YAuSe2 [No. 166] | SCAN+rVV10 | volume of the conventional unit cell (hexagonal axes, 12 atoms) 356.5 Å³
LiSrBi [No. 129] | PBEsol | volume of the conventional unit cell (6 atoms) 170.9 Å³
Rb5Co2O7 [Fmm2] | r²SCAN+U | unit cell volume (56 atoms) 1233 Å³ | volume per atom 22.01 Å³
BaSrBeAs2 [No. 8] | vdW-DF3-opt1 | volume of the unit cell 556.5 Å³ | number of atoms in the cell 20 | volume per atom 27.83 Å³
Ca2CoO3 [No. 71] | CHGNet 0.3.0 (machine-learned potential) | cell volume V 154.3 Å³ | number of atoms in the cell 12 | volume per atom 12.86 Å³
Os3PtAl4 [No. 47] | r2SCAN | unit cell volume (Z = 1) 108.8 Å³
NaUO4 [No. 166] | r²SCAN+SOC | volume of the unit cell (hexagonal axes, Z = 3) 237.8 Å³
Mn3Co3Ni2 [No. 99] | SevenNet-0 (machine-learned potential) (remark: doubtful: it relaxed to a cell whose proportions differ from the given one's by over 8%) | unit cell volume 86.98 Å³ | number of formula units Z 1
LaCu5F8 [No. 119] | r2SCAN (remark: doubtful: two programs disagree under PBEsol) | cell volume (Z = 2) 411.0 Å³
RuNi [No. 166] | PBE | conventional cell volume (hexagonal axes, Z = 3) 74.97 Å³
RbCuInF6 [No. 149] | SevenNet-0 (machine-learned potential) | volume of the unit cell 163.4 Å³ | number of atoms in the cell 9 | volume per atom 18.15 Å³
Ge3Si3N8 [No. 159] | r2SCAN | unit cell volume 317.2 Å³ | number of formula units Z 2
Mn3In2Si [No. 65] | r2SCAN | cell volume 192.0 Å³ | number of formula units Z 2
Ir2Si3Te3 [No. 148] | r²SCAN+rVV10 | cell volume (hexagonal axes) 2064 Å³ | number of atoms in the cell 96 | volume per atom 21.50 Å³
Au [No. 166] | r2SCAN | conventional cell volume (hexagonal axes) 158.4 Å³ | number of atoms in the cell 9
Ca2SnSb [No. 38] | PBEsol | cell volume V 231.3 Å³ | number of atoms in the cell 8 | volume per atom 28.91 Å³
sphalerite ZnTe | r²SCAN+D3(BJ)-ATM | unit cell volume 225.3 Å³ | number of formula units Z 4
CuBS2 [No. 122] | r2SCAN | cell volume 225.0 Å³ | number of atoms in the cell 16
SrB2C6 [No. 191] | LDA | cell volume V (9 atoms) 108.1 Å³
Mo2S3Se [No. 156] | GFN1-xTB (tight binding) (remark: doubtful: it relaxed to a cell whose proportions differ from the given one's by over 8%) | unit cell volume 110.7 Å³ | number of formula units Z 1
InGa5TlSb7 [No. 160] | HSE06 | conventional cell volume (hexagonal axes, Z = 3) 1298 Å³
TaNiB2 [No. 62] | r2SCAN | cell volume (Z = 4) 151.5 Å³
Cs2NaAlF6 [No. 225] | r2SCAN | volume of the conventional unit cell (40 atoms) 636.0 Å³ | volume per atom 15.90 Å³
RuIrBeB2 [I4mm] | r²SCAN+rVV10 | unit cell volume (10 atoms) 96.50 Å³
Sr2RhO4 [No. 139] | r2SCAN | cell volume 191.2 Å³ | number of atoms in the cell 14
AgCuSe2 [P21/c] | r²SCAN+rVV10 | unit cell volume 319.7 Å³ | number of atoms in the cell 16 | volume per atom 19.98 Å³
Sc3CrO6 [No. 148] | r²SCAN+U | volume of the conventional unit cell (hexagonal axes) 681.6 Å³ | number of atoms in the cell 60 | volume per atom 11.36 Å³
CdSn3Cu2O6 [No. 99] | PBE+D3(BJ) | volume of the conventional unit cell 177.0 Å³ | number of atoms in the cell 12
Mn3Ru3GaGe [P-6m2] | r2SCAN | cell volume 111.7 Å³ | number of formula units Z 1 | volume per atom 13.96 Å³
Hf3BPb [Pm-3m] | PBEsol | unit-cell volume (5 atoms) 95.26 Å³
Bi2Te2S [P63mc] | rev-vdW-DF2 | unit cell volume (10 atoms) 319.5 Å³
Ba2ZnSb2 [No. 72] | PBEsol | unit cell volume (20 atoms) 692.4 Å³